First-principles data

Mg5Ga4Sn (P4/mmm, No. 123) | r²SCAN | absorption of a small sphere in water (400 to 700 nm) 9.2 μm²/μm³ | absorption of a small sphere in water (700 to 1350 nm) 1.9 μm²/μm³